First-principles data

Task: estimate the DFT-LDA result for S2 Se2 V1 Zr1 (space group #12) (remark: another spin order may be lower).
Answer: net magnetic moment 1.02 μB per formula unit